HSE06 hybrid DFT gives TlAgMnSnI6 (space group R3) a unit cell volume (hexagonal axes) of 1160 Å³ and a number of formula units Z of 3.